Computed values

HSE06 gives C12H21F2NO3S (space group P21) a computed least direct gap of 5.67 eV and a computed band gap with spin-orbit coupling of 5.67 eV. r2SCAN+rVV10 gives copper indium selenophosphate (space group P-31c) an exfoliation energy of 17.5 meV/Å², an exfoliation energy of 62 meV/atom, a layer ionisation energy of 5.22 eV and a layer electron affinity of 4.30 eV. r2SCAN gives Na4TiS4 (space group P-421c) a nearest neighbours (Ti–S) of 2.28 Å and a nearest neighbours (Na–S) of 2.78 Å. r2SCAN gives Cs2K2IrO4 (space group C2/m) a quadrupole coupling size (K) of 5.88 MHz, a highest NQR line (K) of 3.10 MHz, a field gradient Vzz (O) of -7.33 ×10²¹ V/m², a quadrupole coupling size (O) of 4.54 MHz and a highest NQR line (O) of 1.36 MHz. r2SCAN predicts that Fe3Ni (space group P4/mmm) has a states at the Fermi level per eV per atom of its element (Fe 3d) of 0.52 and a states at the Fermi level per eV per atom of its element (Ni 3d) of 1.06. r2SCAN gives HfTi2Ni2Pd2As4 (space group Pm) a states at the Fermi level per eV per atom of its element (Hf 5d) of 0.15, a states at the Fermi level per eV per atom of its element (Ti 3d) of 0.26, a states at the Fermi level per eV per atom of its element (Ni 3d) of 0.13, a states at the Fermi level per eV per atom of its element (Pd 4d) of 0.057, a states at the Fermi level per eV per atom of its element (As 4s) of 0.004 and a states at the Fermi level per eV per atom of its element (As 4p) of 0.059. r2SCAN gives the Mössbauer hyperfine parameters of 237Np in AuSc2NpO8 (space group C2/m) an isomer shift against NpAl2 (Np) of -81 mm/s. r2SCAN+rVV10 predicts that C8H8Cu3I3N6S (space group P-1) has a hole mass (along a) of 2.6 m_e.